Crystal & Space group & Case & Method & Remark & Result \\
\hline
A-type lanthanum oxide & - & N(O) & HSE & the host may rearrange around N_O(+2); N_O(+3) may not be converged & metastable (3+/2+) defect level above the top of the valence band 1.60 eV; metastable (3+/2+) defect level below the bottom of the conduction band 3.70 eV \\
RhInBi & F-43m & - & r²SCAN & - & Im ε_inter at ħω = 3 eV 7.5; Im ε_inter at ħω = 5 eV 12 \\
CaAuP & P6_3/mmc & - & r2SCAN + SOC & The undoped crystal's own electrons and holes change the coefficient by 10 μV/K or more up to 10²⁰ per cm³ at 300 K, up to 10²⁰ at 600 K and up to 10²⁰ at 900 K, and the second set's often at heavier doping and lower temperature too. Those values, of which some even have their sign reversed, hang on the overlap, and on giving electrons and holes the same relaxation time. r2SCAN can close a real gap & intrinsic S at T = 300 K (DOS scattering model) 46 μV/K; intrinsic S at T = 600 K (DOS scattering model) 36 μV/K; intrinsic S at T = 900 K (DOS scattering model) 33 μV/K \\
Ba5Pd6Ge6 & Im-3m & - & r²SCAN & - & absolute value of eQV_zz/h at the germanium nucleus 13.8 MHz; max. NQR freq. (Ge) 2.30 MHz \\
Zr3Tc2Cu & P4/mmm & - & r²SCAN & - & mean interband ε″ (800–2500 nm) 23 \\
Rb2CdF2Cl2 & I4/mmm & - & HSE & - & elastic constant C13 10.27 GPa; elastic constant C33 34.48 GPa; elastic constant C44 6.78 GPa; Poisson's ratio (Hill) 0.286; longitudinal sound velocity vl (polycrystalline) 3.282 km s⁻¹; aggregate shear-wave velocity VS 1.798 km s⁻¹ \\
Hf2MnIr2NiAl2 & P-4m2 & lattice parameters set to Ti2MnIr2NiAl2 values & r²SCAN & - & bulk modulus 306 GPa \\
RbPO3 & C2/c & (111) surface & r²SCAN & - & E_vac − E_VBM 6.76 eV \\